- hexagonal Mo3W2Mg3N10 (space group P6_3/mmc): Boltzmann equation in r²SCAN off-diagonal fraction κ_OD/κ_L at room temperature (BTE, r2SCAN) 0.32 %, mean relative phonon linewidth at room temperature (BTE, r2SCAN) 0.37 %, avg. lattice thermal conductivity (LTC) at room temperature with the r2SCAN meta-GGA 69.0 W/(m K)
- monoclinic FeCs5O4 (space group P2_1/c): r²SCAN+U+rVV10 K_0 27 GPa
- wurtzite zinc oxide, Li_Zn-N_O complex: HSE06 hybrid DFT (remark: the host may rearrange around Li_Zn–N_O(+2); Li_Zn probably holds its hole too weakly here; the host may rearrange around N_O(+3)) association energy for Li_Zn¹⁻ + N_O³⁺ ⇌ (Li_Zn-N_O)²⁺ (energy cost of separating the pair) 2.25 eV
- triclinic YNaP2S6 (space group P-1): r2SCAN meta-GGA closest P–S contact distance 2.01 angstrom, closest Y–S contact distance 2.78 angstrom, closest Na–S contact distance 2.86 angstrom
- monoclinic Cu2SiS3: r²SCAN+rVV10 phononic thermal conductivity κ_ph parallel to the crystallographic a axis at room temperature from the BTE at the r2SCAN level 5.35 W/(m K), lattice thermal cond. κ_latt ∥ b (T = 300 K, r2SCAN, Boltzmann eq.) 4.62 W/(m K), lattice thermal conductivity along [001] at room temperature obtained by solving the BTE with r2SCAN force constants 5.12 W/(m K), κ-weighted median phonon MFP (r2SCAN, BTE, 300 K) 137.1 nm, directionally averaged lattice thermal conductivity κ_l at room temperature for a monoisotopic composition (Peierls–Boltzmann equation, r2SCAN) 4.99 W/(m K), relative weight of four-phonon processes in the scattering of heat-conducting phonons at room temperature (r2SCAN Boltzmann transport) 14.1 %; vs observed: thermal conductivity 1.2 W/(m K) (low-temperature allotrope, polycrystal, 298 K)
- trigonal Ba3Fe3Ge2NbO14 (space group P321), elements: metals: r²SCAN+U minimum site-exchange energy of two unlike atoms 0.38 eV
- largely disordered Au3Zr/a-Al2O3 stack, with 2 interfacial O atoms per nm²: r²SCAN with HSE06 band edges (remark: a learned potential made the glass; doubtful) Schottky barrier Φ_p 4.373 eV
- rhombohedral CeRbTeS (space group R3m): r²SCAN+rVV10 largest sphere-integrated spin magnetisation 1.01 μB
- cubic SnIrRuMn (space group F-43m): r2SCAN meta-GGA plasma frequency ω_p 4.10 eV, rms Fermi velocity ⟨v_F²⟩^(1/2) 4.50 ×10⁵ m/s, product of electrical resistivity ρ and carrier mean free path λ 14.2 ×10⁻¹⁶ Ω m²
- KTlPdBr4 (space group Pmmm): r²SCAN+rVV10 shifted to the HSE06 gap calculated onset–gap separation (E_onset − E_gap) 1.14 eV, E_onset (direct absorption, α = 10/μm) 3.56 eV, direct absorption coefficient at 589 nm 0.016 per μm, ideal PCE at 0.5 μm absorber thickness (direct transitions only) 4.1 %
- non-crystalline HfO2-TiO2-Ta2O5 (26 mol% TiO2 and 4.2 mol% Ta2O5, balance HfO2): r²SCAN+rVV10 (remark: a learned potential made the glass) mass per unit volume 8.05 g/cm3
- ErFeO3 orthoferrite: HSEsol (remark: in its own antiferromagnetic order; 4f moments left out) magnetic moment 0.00 μ_B/atom
- cubic Na3SbO3 (space group I-43m), Cr_Sb: DD-RSH-CAM E(1+/0) - E_VBM 1.04 eV, E_CBM - E(1+/0) 4.43 eV, E(0/1−) - E_VBM 4.47 eV
- UFe2Si2 (space group I4/mmm): r2SCAN meta-GGA second-highest principal plasma energy divided by the highest 0.79, solar absorptance of a flat surface 46 %, daylight transmittance at a film thickness of 10 nm 26 %, −Re(ε)/Im(ε) at a wavelength of 633 nm 0.00, reflectivity at 633 nm 51 %, reflectance difference between polarizations at 633 nm 8 points
- Sr3Pd7Al2 (space group R-3m): r2SCAN meta-GGA palladium 4d occupation number per atom 9.5, band center ε_4d − E_F of occupied Pd states -3.07 eV, aluminum 3p occupation number per atom 2.1, band center ε_3p − E_F of occupied Al states -3.50 eV
- AuBr2 (space group P-1): r²SCAN+rVV10 Bader volume averaged over Au sites 22.0 Å³, Bader volume averaged over Br sites 31.3 Å³
- mu-Nb6Co7 (space group R-3m): r²SCAN+rVV10, for the best-conducting or the mean polarisation (remark: above a zero of ε1 at 10.23 eV that is too damped to count) first plasmon energy E_p (best-conducting or mean polarisation) 20.10 eV
- orthorhombic Pd3Ta (space group Pmmn): HSE06 hybrid DFT lowest Γ-point phonon frequency excluding acoustic modes (imaginary reported as negative) 92.34 1/cm
- rhombohedral AlAu4Sc2Ca (space group R-3m): r2SCAN meta-GGA plasma frequency ω_p 3.41 eV, rms Fermi velocity ⟨v_F²⟩^(1/2) 4.77 ×10⁵ m/s, product of electrical resistivity ρ and carrier mean free path λ 22.2 ×10⁻¹⁶ Ω m², ħω_p,min 3.31 eV, ω_p,max 3.60 eV, ρ_0λ along the best axis 21.2 ×10⁻¹⁶ Ω m²
- hexagonal Ga2FeTa3Zr3 (space group P-62m): r2SCAN meta-GGA C11 257 GPa, C12 92.1 GPa, C13 117 GPa, C33 203 GPa, C44 103 GPa
- trigonal ZnB6N6 (space group P31m): HSE06 hybrid DFT calculated smallest direct band-gap energy E_g,dir 3.00 eV
- trigonal CrCdTlI6 (space group P312): GGA-PBEsol (remark: doubtful) harmonic average of the effective mass of holes over crystal directions 0.724 m_0
- cubic Al4SiO8 (space group F-43m): r2SCAN meta-GGA V/N 9.2 Å3/atom
- tetragonal Sn2Mg4Ca (space group P4_2/mnm): r2SCAN meta-GGA plasma frequency ω_p 2.85 eV, rms Fermi velocity ⟨v_F²⟩^(1/2) 4.49 ×10⁵ m/s, product of electrical resistivity ρ and carrier mean free path λ 29.9 ×10⁻¹⁶ Ω m², ħω_p,min 2.53 eV, ω_p,max 3.00 eV, ρ_0λ along the best axis 28.6 ×10⁻¹⁶ Ω m²